Calculated properties

With r2SCAN+U, we obtain for Fe3 Li3 O8 (space group C2/m) a cell volume (28 atoms) of 273.8 Å³ and a volume per atom of 9.780 Å³.

With r2SCAN+rVV10, we obtain for As2 Mn1 S4 (space group Ibam) a conventional cell volume of 697.8 Å³, a number of atoms in the cell of 28 and a volume per atom of 24.92 Å³.

Calculations on Ag1 Sr1 Zn1 (space group P$\bar{6}$2m) with r2SCAN+SOC yield a unit cell volume (9 atoms) of 221.9 Å³ and a volume per atom of 24.65 Å³.

With DFT-r2SCAN, we obtain for Ba2 Ga1 O6 Ta1 (space group R$\bar{3}$m) a conventional cell volume (hexagonal axes) of 829.2 Å³, a number of atoms in the cell of 60 and a volume per atom of 13.82 Å³.